* RhMgSrBa (R3m): r2SCAN+rVV10 size of the Sr NMR quadrupolar coupling CQ 6.23 MHz, position of the highest-frequency peak in the strontium NQR spectrum 1.04 MHz, EFG Vzz (Mg) 2.09 ×10²¹ V/m², η of the EFG at Mg 0.00, size of the Mg NMR quadrupolar coupling CQ 10.0 MHz, position of the highest-frequency peak in the magnesium NQR spectrum 3.01 MHz
* BiAlInAs (I212121): r2SCAN volume 30.0 Å³/atom
* Ta2GaC(0001)/cubic TaN(100) interface, coincidence cell 2: r2SCAN+rVV10 ideal work of separation 3.67 J m⁻², minimum distance across the interface d_min 2.17 Å, contact potential difference Φ(film) − Φ(substrate) 1.93 eV
* Cu2BaO3 (Cmmm): r2SCAN shifted to the HSE06 gap refractive index for 589 nm light polarised parallel to the a-axis 3.18, refractive index for 589 nm light polarised parallel to the b-axis 2.36, refractive index nc at 589 nm 1.88
* ZrScLi2Sb8O15N (C2): HSE06 calculated smallest valence-to-conduction band separation at the same k-point 2.95 eV
* lead antimonate (C2/m), lattice parameters set to Ca2Sb2O7 values: PBEsol mean NN distance 1.952 Å, average distance from the Pb site to its 6 nearest neighbors 2.408 Å
* ScAlF6 (Fm-3m): r2SCAN volume 13.9 Å³/atom
* WTl2Br6 (Fm-3m): HSE06 formation enthalpy -0.66 eV atom⁻¹
* zinc oxide (P63mc): HSE06 calculated Eg 2.44 eV [experiment: ZnO (phase not stated): band gap 3.2 eV (probably optical gap)]
* FePdCl4 (I-4), Al at the Fe position (Al_Fe), 1-in-4 replacement: TM net spin magnetic moment per cell 11 μB, maximum spin magnetic moment on a single atom 3.503 μB
* W2Se3Te (P2/m), sheet, 1 layer: PET-OMAD-S+D3(BJ) (machine-learned potential) cleavage energy 0.92 J m⁻²
* γ-Mo4YbK5O16: r2SCAN calculated smallest valence-to-conduction band separation at the same k-point 1.02 eV, calculated Eg^SOC 0.80 eV
* barium hexatitanate (P-1), CB electrons: r2SCAN+SOC (remark: The electrons are so heavy that they may hop rather than move in bands, which the calculation assumes) Seebeck coefficient at 900 K and a carrier concentration of 1e+18 cm⁻³ -822 μV K⁻¹, Seebeck coefficient at 900 K and a carrier concentration of 1e+19 cm⁻³ -624 μV K⁻¹, Seebeck coefficient at 900 K and a carrier concentration of 1e+20 cm⁻³ -426 μV K⁻¹, Seebeck coefficient at 900 K and a carrier concentration of 1e+21 cm⁻³ -227 μV K⁻¹
* zircon-type hafnium silicate, W at the Si position (W_Si): DD-RSH-CAM E_ZPL (electron capture, initial charge +2) 4.85 eV, E_rel (e⁻ capture at q = +2) 1.41 eV, mean phonon energy ħω for electron capture at q = +2 98 meV, lower limit of the Huang-Rhys parameter for electron capture at q = +2 14.3, classical barrier for nonradiative electron capture in the +2 charge state 2.11 eV, PL peak position for radiative electron capture by the +2 charge state 3.44 eV
* C10H14N2O8P2Zn2 (P21/c): HSE06 calculated smallest valence-to-conduction band separation at the same k-point 4.21 eV, calculated Eg^SOC 4.21 eV
* Zn2Sc3 (P4/mmm): r2SCAN real part ε1 of the complex permittivity for 633 nm light 0.64, imaginary part of the dielectric function at 633 nm 15
* AgIrMg2 (P4/mmm): r2SCAN plasma energy 6.10 eV, √⟨v_F²⟩ 9.09 ×10⁵ m/s, ρλ 12.4 ×10⁻¹⁶ Ω m², plasma frequency along the direction where it is lowest 5.71 eV, maximum Drude plasma frequency 6.82 eV, product of bulk resistivity and mean free path (ρ0λ) along the optimal axis 9.87 ×10⁻¹⁶ Ω m²
* V2Zn2BaO8 (P-3): r2SCAN nearest-neighbour bond length d(V–O) 1.66 Å, nearest-neighbour bond length d(Zn–O) 1.89 Å, nearest-neighbour bond length d(Ba–O) 2.73 Å
* Zr4PdN2 (Cmcm): r2SCAN ρλ along the worst axis 30.1 ×10⁻¹⁶ Ω m²
* neptunium trichloride (P63/m): r2SCAN maximum spin magnetic moment on a single atom 3.961 μB, median optical transition energy 8.608 eV
* Al2BeSiN4 (I-4): HSE06 formation enthalpy -1.37 eV atom⁻¹
* Bi2LaO4I (P4/mmm), evaluated at temperature T = 300 K: r2SCAN median group velocity of heat-carrying phonons along the direction of highest thermal conductivity 1.6 km s⁻¹, median τ of heat-carrying phonons along the κ_max direction 9.1 ps
* CdTlKSiS4 (I222): PET-OMat-S+D3(BJ) (machine-learned potential) formation enthalpy -0.88 eV atom⁻¹
* Bi4SnAg3Ba2 (P-4m2): r2SCAN+rVV10 electron occupation of the 5p subshell per tin atom 2.7, electron occupation of the 6s subshell per bismuth atom 1.8, mean energy of the filled bismuth 6s states measured from the Fermi level -11.13 eV, electron occupation of the 6p subshell per bismuth atom 3.9, mean energy of the filled bismuth 6p states measured from the Fermi level -2.68 eV